Heusler Ni2NbAl; DFT-r2SCAN; averaged Ni self-IFC 57 N/m; averaged Nb self-IFC 198 N/m; averaged Al self-IFC 140 N/m
sodium cobalt sulfide Na5Co2S5 (space group I4mm); DFT-HSE06; calculated band gap Eg 0.00 eV